DFT results

Calculations on Au6Ge5 (space group C2/m) (on the lattice of Au6Sn5) with DFT-HSE06 yield a DOS within ~0.4 eV of E_F of 0.361 states/eV per atom.

With TM, we obtain for ZrB12 (space group Fm-3m) a DOS within ~0.4 eV of E_F of 0.099 states/eV per atom.

With DFT-HSE06, we obtain for a neutral As vacancy in Ca2Cu2AsSb (space group P-6m2) (24-atom cell) a DOS within ~0.4 eV of E_F of 0.136 states/eV per atom.

With DFT-PBEsol, we obtain for a neutral Rh antisite on the Ru site (site 2 of 4) in TaRu2RhAl2 (space group P4mm) (48-atom cell) a DOS within ~0.4 eV of E_F of 0.581 states/eV per atom.

With HISS, we obtain for RuCoCu2 (space group P4/mmm) a DOS within ~0.4 eV of E_F of 0.429 states/eV per atom, a spin polarization near the Fermi level of -32.21 % and a largest atomic spin magnetic moment of 2.212 μB.

With WC, we obtain for WMo2Al8 (space group C2/m) a DOS within ~0.4 eV of E_F of 0.196 states/eV per atom.

Calculations on CoCu3 (space group Cmcm) (spins parallel) with DFT-HSE06 yield a DOS within ~0.4 eV of E_F of 0.268 states/eV per atom, a spin polarization near the Fermi level of -10.89 % and a largest atomic spin magnetic moment of 2.140 μB.

With r2SCAN+SOC, we obtain for a neutral Sn monovacancy in Ag4SnBi (space group F-43m) (24-atom cell) a DOS within ~0.4 eV of E_F of 0.342 states/eV per atom.

Calculations on Zr4WZn3 (space group P4/mmm) with optPBE-vdW yield a DOS within ~0.4 eV of E_F of 0.726 states/eV per atom.

With DFT (LDA), we obtain for SnGe3PbC5 (space group R3m) a DOS within ~0.4 eV of E_F of 0.225 states/eV per atom.

With DFT-HSE06, we obtain for RuBiO4 (space group P21/c) a DOS within ~0.4 eV of E_F of 0.377 states/eV per atom.

Calculations on beta-Nb2N (space group P-31m) with DFT (LDA) yield a DOS within ~0.4 eV of E_F of 0.445 states/eV per atom.